Calculated properties

r2SCAN meta-GGA run on Ti₆PtSb₂ (P6̄2m, No. 189) finished: main component V_zz of the EFG tensor at Sb = 7.31 ×10²¹ V/m², asymmetry parameter of the electric field gradient at Sb = 0.00, Sb NQCC (absolute value) = 96.0 MHz, position of the highest-frequency peak in the antimony NQR spectrum = 28.8 MHz
r2SCAN meta-GGA run on ScCuGa5 (P4/mmm) (remark: metallic, and in good metals electrons carry most of the heat) finished: carrier thermal conductivity at 300 K according to the Wiedemann–Franz law = 41 W m-1 K-1, Pugh ratio (K/G) = 2.80, longitudinal sound velocity = 4.41 km/s, v_t = 2.17 km/s, mean acoustic wave velocity = 2.43 km/s, Debye temperature T_D = 284 K, κ_L,min = 0.75 W m-1 K-1
r2SCAN meta-GGA run on Ag₅BiF₈ (I4̄, No. 82) finished: electron eff. mass (ab plane) = 1.5 mₑ, electron mass parallel to the c-axis = 3.6 mₑ
r2SCAN+rVV10 run on Rb2ZrTiS5 (Cmc21) finished: mean Bader atomic volume of rubidium = 26.9 Å^3, mean Bader atomic volume of zirconium = 13.3 Å^3, mean Bader atomic volume of titanium = 10.3 Å^3, mean Bader atomic volume of sulfur = 34.2 Å^3
r2SCAN meta-GGA run on Pd₅Pt₆Ga (Immm, No. 71) finished: g(E_F) = 1.23 per eV per atom
r2SCAN shifted to the HSE06 gap run on La₃YbCu₂O₈ (P4mm, No. 99) finished: long-wavelength limit of the optical refractive index n_∞ = 2.27, high-frequency relative permittivity = 5.17, refractive index at a wavelength of 589 nm = 2.45, Δn(λ → ∞) = 0.404, 589 nm birefringence = 0.587, direct-transition absorption onset at α = 1 × 10⁴ cm⁻¹ = 3.04 eV
r2SCAN meta-GGA run on ordered AuSn₀.₅Ge₀.₅ (Pmmn, No. 59) finished: net magnetization = 0.0 μB per atom
r2SCAN meta-GGA run on ordered Hf₀.₅Ti₀.₅As₀.₅P₀.₅ (P3̄m1, No. 164) finished: main component V_zz of the EFG tensor at Hf = -6.79 ×10²¹ V/m², asymmetry parameter of the electric field gradient at Hf = 0.00, Hf NQCC (absolute value) = 553 MHz, position of the highest-frequency peak in the hafnium NQR spectrum = 119 MHz, main component V_zz of the EFG tensor at Ti = -1.50 ×10²¹ V/m², asymmetry parameter of the electric field gradient at Ti = 0.00
r2SCAN+D3(BJ) run on RbKLi2Se2 (P4mm) finished: min. optical phonon freq. at Γ (imag. as negative) = 79.89 1/cm, ⟨ε_∞⟩ = 3.760, n_∞ (orientational average) = 1.939, extraordinary minus ordinary refractive index = -0.043
r2SCAN meta-GGA run on Ag3Sn (Pmm2) finished: elastic stiffness constant C44 = 30.1 GPa, elastic stiffness constant C55 = 15.5 GPa, elastic stiffness constant C66 = 23.5 GPa
r2SCAN meta-GGA run on Zn5S3Se2 (R-3m) finished: min. optical phonon freq. at Γ (imag. as negative) = -86.55 1/cm
r2SCAN meta-GGA run on SrYAgS₃ (C2/m, No. 12) finished: elastic stiffness constant C11 = 108 GPa, elastic stiffness constant C12 = 33.4 GPa, elastic stiffness constant C13 = 44.5 GPa, elastic stiffness constant C22 = 119 GPa, elastic stiffness constant C23 = 42.9 GPa, elastic stiffness constant C33 = 104 GPa
r2SCAN meta-GGA run on NiTi₂V₂N₃ (P6₃/mmc, No. 194) finished: atomic volume = 10 A^3/atom
HSE06 hybrid DFT run on ordered Mg₀.₇₅Zn₀.₂₅O (Cm, No. 8) finished: calculated E_gap = 4.3 eV
r2SCAN+U run on Ca3Cr2Si3O12 (Ia-3d) finished: pressure derivative of the band gap = 19.7 meV/GPa, calculated derivative of the band gap with respect to ln V = -3.17 eV, calculated volume deformation potential of the minimum direct band gap = -3.24 eV, d ln M/d ln V = 0.11, K = 161 GPa [experimental value: bulk modulus = 165.2 GPa (uvarovite)]
vdW-DF-cx run on KSbTeSe (Pbcm, No. 57) finished: mass density = 4.72 g cm⁻³
r2SCAN meta-GGA run on TaY metallic glass (remark: a learned potential made the glass; this method failed its lab check) finished: total thermal conductivity κ_tot at 100 K = 1.61 W m-1 K-1, total thermal conductivity κ_tot at 150 K = 2.28 W m-1 K-1, total thermal conductivity κ_tot at 200 K = 2.92 W m-1 K-1, total thermal conductivity κ_tot at 250 K = 3.56 W m-1 K-1, total thermal conductivity κ_tot at 400 K = 5.49 W m-1 K-1, total thermal conductivity κ_tot at 500 K = 6.80 W m-1 K-1
r2SCAN meta-GGA run on La₃Bi₅O₁₂ (I4̄3m, No. 217), at a temperature of 300 K finished: cutoff frequency for 50% of the phonon heat transport = 26 1/cm, cutoff frequency for 90% of the phonon heat transport = 74 1/cm
r2SCAN meta-GGA run on SrSn(AsO₄)₂ (C2/m, No. 12) finished: main component V_zz of the EFG tensor at Sr = -8.90 ×10²¹ V/m², asymmetry parameter of the electric field gradient at Sr = 0.43, Sr NQCC (absolute value) = 65.6 MHz, position of the highest-frequency peak in the strontium NQR spectrum = 10.8 MHz, main component V_zz of the EFG tensor at Sn = -6.08 ×10²¹ V/m², asymmetry parameter of the electric field gradient at Sn = 0.19
r2SCAN meta-GGA run on TiTaMoRu (P4mm, No. 99) finished: E_f = -0.4 eV atom⁻¹
HSE06 hybrid DFT run on K3TeS2 (P-62m) finished: calculated smallest direct gap = 1.84 eV, calculated energy gap including spin-orbit interaction = 0.88 eV, calculated smallest same-k valence-to-conduction gap with SOC = 1.84 eV
HSE06 + spin-orbit coupling run on Sr3Mg2Cu2Sb4 (P-3m1), electrons finished: thermopower S with 1e+18 carriers/cm³ at 300 K = -510 μV/K, thermopower S with 1e+19 carriers/cm³ at 300 K = -314 μV/K, thermopower S with 1e+20 carriers/cm³ at 300 K = -136 μV/K, thermopower S with 1e+21 carriers/cm³ at 300 K = -52 μV/K
HISS run on BaLaTi2O6 (P4/mmm), neutral Ti vacancy, 30-atom cell finished: near-Fermi-level density of states (DOS, window half-width ≈ 0.4 eV) = 0.244 states/eV per atom
HSEsol run on (010) Pd₈AgZn₂ surface (Immm, No. 71), thickness t = 10.3 Å (remark: doubtful: it includes the strain energy of another functional's geometry) finished: surface formation energy = 1.6 J m-2